According to HSE06+SOC, orthorhombic MgSrBaAsP [Cmc2_1] has a undoped Seebeck coefficient (a, 900 K) of -483 μV/K and a undoped Seebeck coefficient (b, 900 K) of -298 μV/K.

At the r2SCAN+SOC level, triclinic C7H4N3OTl [P-1] (remark: The holes are so heavy that they may hop rather than move in bands, which the calculation assumes) shows a undoped Seebeck coefficient (best conducting, 900 K) of -250 μV/K, a undoped Seebeck coefficient (second, 900 K) of -944 μV/K and a undoped Seebeck coefficient (third, 900 K) of -699 μV/K.

According to r2SCAN+SOC, tetragonal HfBa2Se4 [I4/mmm] (remark: The undoped crystal's own electrons and holes change the coefficient by 10 μV/K or more up to 10¹⁸ per cm³ at 600 K and up to 10¹⁹ at 900 K, and the second set's often at heavier doping and lower temperature too. Those values, of which some even have their sign reversed, hang on the gap, and on giving electrons and holes the same relaxation time. r2SCAN usually makes a gap too narrow. HSE06 gives these bands a gap of 1.12 eV) has a undoped Seebeck coefficient (600 K) of -422 μV/K and a undoped Seebeck coefficient (900 K) of -314 μV/K.

At the r2SCAN+SOC level, Y3Ag3TiS8 [R-3m] (remark: The undoped crystal's own electrons and holes change the coefficient by 10 μV/K or more up to 10¹⁹ per cm³ at 900 K, and the second set's often at heavier doping and lower temperature too. Those values hang on the gap, and on giving electrons and holes the same relaxation time. r2SCAN usually makes a gap too narrow. HSE06 gives these bands a gap of 1.70 eV) shows a undoped Seebeck coefficient (600 K) of 558 μV/K and a undoped Seebeck coefficient (900 K) of 435 μV/K.